Simulation summary

Calculations on tetragonal BiOCl(001) surface with HSE06, with the vacuum from r2SCAN+rVV10 yield a surface ionisation energy by HSE06 at the most stable face of 8.19 eV and a surface electron affinity by HSE06 of 4.62 eV.